DFT results

Calculations on a neutral Nb vacancy defect (site 2 of 2) in rhombohedral tantalum niobium vanadium nitride TaNb4VN6 in R3 (48-atom cell) with r²SCAN yield a D(E) averaged from about 0.4 eV below to about 0.4 eV above EF of 0.275 states/eV per atom.
Calculations on p-type transport in orthorhombic lithium triniobate (LiNb3O8) in Cmcm with r2SCAN+SOC (remark: The holes are so heavy that they may hop rather than move in bands, which the calculation assumes) yield a S at carrier concentration 1e+18 cm⁻³ and T = 600 K of 792 μV K⁻¹, a S at carrier concentration 1e+19 cm⁻³ and T = 600 K of 594 μV K⁻¹, a S at carrier concentration 1e+20 cm⁻³ and T = 600 K of 395 μV K⁻¹ and a S at carrier concentration 1e+21 cm⁻³ and T = 600 K of 196 μV K⁻¹.
With r²SCAN, we obtain for orthorhombic cesium 5-azidotetrazolate (CsCN7) in P212121 a stiffness matrix element C44 of 4.4 GPa, a stiffness matrix element C55 of 6.3 GPa and a stiffness matrix element C66 of 8.0 GPa.
With r²SCAN, we obtain for hexagonal barium nickel germanide BaNi3Ge2 in P63/mmc a L* of 73, a colour parameter a* of 3, a b* of 7 and a chroma in the CIE L*a*b* colour space of 8.
With HSE06, we obtain for Mg on Ga's site in α-AgGaO2 in R-3m a (−/0) thermodynamic transition level above the valence band edge of 0.09 eV and a (−/0) thermodynamic transition level below the conduction band edge of 1.93 eV.
With HSE06, we obtain for Zn replacing Ga in melt-quenched amorphous Ga2O3 (remark: this method missed its lab check; a learned potential made the glass) a standard deviation over sites of the vertical charge transition level above the VBM, charge 0 to -1 of 0.05 eV.
With r2SCAN+rVV10, we obtain for orthorhombic cesium lithium phosphide Cs2LiP in Cmcm a m*_DOS (electrons) of 0.26 m_e, an effective density of states at the conduction band edge at 300 K of 3.4e+18 per cm³, an energy separation to the next conduction band of 0.16 eV, an effective mass of a hole (m*h) of 2.7 m_e, a valence band DOS mass of 3.5 m_e and a VB effective density of states at 300 K of 1.7e+20 per cm³.
With r2SCAN with HSE06 band edges, we obtain for Mg replacing Cu in kesterite CZTSe (site 2c at 0 0.5 0.25, in the growth that favours it most) a formation energy for EF in the middle of the band gap of 0.36 eV.
Calculations on P63mc InN(10-10)/P21/c SrBiO3(011) with r2SCAN+rVV10 with HSE06 band edges yield a ΔEv (InN relative to SrBiO3) of -0.16 eV and a ΔEc (InN relative to SrBiO3) of -0.56 eV.
Calculations on trigonal intermetallic Mo2W7 in P-3m1 with MACE-MPA-0 (machine-learned potential) yield a volume per atom of 16 Å³ per atom.
With HSE06, we obtain for Mg4Cd3Se2S5 in I-4m2 a theoretical direct band gap of 2.36 eV and a theoretical energy gap including spin-orbit interaction of 2.25 eV.
With r2SCAN+D3(BJ)-ATM, we obtain for tetragonal ordered Sn0.5Si0.25Ge0.25O2 in I-4m2 a lowest q = 0 optical phonon frequency ν_opt (minus sign if imaginary) of 116.1 1/cm, an average electronic part of the relative permittivity of 3.806, an orientationally averaged refractive index in the long-wavelength limit of 1.951 and a birefringence n∥ − n⊥ relative to the optic axis of 0.056.
With r2SCAN with HSE06 band edges, we obtain for an YNi3 contact to GaAs(001) (remark: this method failed its lab check) an n-type barrier height of 0.02 eV and a p-type barrier height of 1.21 eV.
Calculations on tetragonal RaYCuFeO5 in P4mm with r2SCAN+U yield a theoretical direct band gap of 1.25 eV and a theoretical energy gap including spin-orbit interaction of 0.38 eV.
With r2SCAN+rVV10 with HSE06 band edges, we obtain for Li replacing Be in cubic cadmium beryllium telluride Cd3BeTe4 in P-43m (in the growth that favours it most) an energy of formation for net charge +1 with the electron chemical potential at the VBM of 1.31 eV, an energy of formation for net charge 0 with the electron chemical potential at the VBM of 0.70 eV and an energy of formation for net charge -1 with the electron chemical potential at the VBM of 0.83 eV.
With PBEsol, we obtain for orthorhombic plutonium cobalt carbide PuCoC2 in Amm2 (+1.5% biaxial strain in the (001) plane) a lowest q = 0 optical phonon frequency ν_opt (minus sign if imaginary) of 165.2 1/cm.
Calculations on monoclinic silver lead indium sulfide AgPbInS3 in Cm with HSE06 yield a theoretical Eg of 2.4 eV.
With HSE06, we obtain for hexagonal La3AuGeSe7 in P63 a theoretical Eg of 2.1 eV.
With HSE06, we obtain for RuPdZn2 in Fm-3m a lowest q = 0 optical phonon frequency ν_opt (minus sign if imaginary) of 176.7 1/cm.
With HSE06, we obtain for SrNiF6 in R-3 a theoretical Eg of 4.5 eV.
Calculations on tetragonal intermetallic PdCu4Au2 in P-4m2 with r²SCAN yield a volume per atom of 15 Å³ per atom.
Calculations on trigonal barium magnesium copper antimonide Ba3Mg2Cu2Sb4 in P-3m1 with r2SCAN+SOC (remark: The undoped crystal's own electrons and holes change the coefficient by 10 μV/K or more up to 10¹⁹ per cm³ at 600 K and up to 10¹⁹ at 900 K, and the second set's often at heavier doping and lower temperature too. Those values hang on the gap, and on giving electrons and holes the same relaxation time. r2SCAN usually makes a gap too narrow. HSE06 gives these bands a gap of 0.56 eV) yield an a-axis electrical conductivity per relaxation time σ/τ of the undoped material at 300 K of 0.016 ×10¹⁸ per Ω m s, an a-axis electrical conductivity per relaxation time σ/τ of the undoped material at 600 K of 0.59 ×10¹⁸ per Ω m s, an a-axis electrical conductivity per relaxation time σ/τ of the undoped material at 900 K of 2.4 ×10¹⁸ per Ω m s, an intrinsic electrical conductivity in the c direction divided by the relaxation time at 300 K of 0.0020 ×10¹⁸ per Ω m s, an intrinsic electrical conductivity in the c direction divided by the relaxation time at 600 K of 0.046 ×10¹⁸ per Ω m s and an intrinsic electrical conductivity in the c direction divided by the relaxation time at 900 K of 0.14 ×10¹⁸ per Ω m s.
With r2SCAN+rVV10, we obtain for As8Te3 in R-3m a DOS(EF) of 0.076 per eV per atom.
With r2SCAN+rVV10, we obtain for triclinic C14H16O5 in P-1 a volume per atom of 9 Å³ per atom.
Calculations on tetragonal PmBiO2Br2 in P4mm with r2SCAN+rVV10 yield a ΔEf of -2.3 eV per atom.
Calculations on Mn2Fe3Ga3 in Cm with r²SCAN yield a ΔEf of -0.1 eV per atom.
With r²SCAN, we obtain for monoclinic gold aluminum germanide Au4AlGe in C2/c a N(EF) including spin-orbit coupling of 0.34 per eV per atom.
Calculations on tetragonal strontium cobalt gold nitride Sr2CoAuN in P4/mmm with r2SCAN+SOC yield a magnetocrystalline anisotropy energy per unit volume of 1.49 MJ/m³ and an E_MAE of 0.97 meV per magnetic atom.
Calculations on C2BrNO in P-1 (at 4.5 GPa) with HSE06+D3 yield a volume per atom of 15 Å³ per atom.
With r2SCAN, from the optical spectrum, we obtain for Na2Li10Sn3Sb in P4/mmm a Drude plasma frequency of 4.12 eV.
Calculations on hexagonal Ti4GeSbN2 in P-6m2 with r²SCAN yield an occupation n_3d per Ti atom of 2.8, an occupied Ti 3d band center relative to the Fermi level of -2.64 eV, an occupation n_4s per Ge atom of 1.5, an occupied Ge 4s band center relative to the Fermi level of -8.78 eV, an occupation n_4p per Ge atom of 2.9 and an occupied Ge 4p band center relative to the Fermi level of -3.10 eV.
With PBEsol, we obtain for tetragonal intermetallic Ta3W2Ni in P4/mmm (remark: without LO-TO splitting) a highest optical phonon frequency at Γ of 194 1/cm.